Simulation summary

With DFT-r2SCAN, we obtain for V7Fe6 (space group R-3m) a unit-cell volume (hexagonal axes) of 480.5 Å³ and a number of atoms in the cell of 39.
With MACE-MPA-0 (machine-learned potential), we obtain for AgInSn intermetallic (space group #107) a unit-cell volume (6 atoms) of 144.3 Å³.
Calculations on NaAgHgSiSeTe3 (space group P1) with DFT-PBEsol yield a unit-cell volume (Z = 1) of 233.9 Å³.
Calculations on GeHg2SnO5 (space group P3m1) with r2SCAN+D3(BJ) yield a unit-cell volume of 130.7 Å³ and a number of formula units Z of 1.
With optB88-vdW, we obtain for Ga3In2P2As3 (space group #44) a unit-cell volume (20 atoms) of 504.8 Å³.
With DFT-r2SCAN, we obtain for the calcium iridium silicide CaIrSi2 (space group #63) a unit-cell volume of 292.5 Å³, a number of atoms in the cell of 16 and a volume per atom of 18.28 Å³.
Calculations on PdNiGeSi (space group Pmn21) with DFT-PBEsol yield a unit-cell volume (8 atoms) of 111.2 Å³ and a volume per atom of 13.90 Å³.
With DFT-HSE06, we obtain for ZrSiO4 (space group #186) a unit-cell volume of 277.9 Å³ and a number of formula units Z of 2.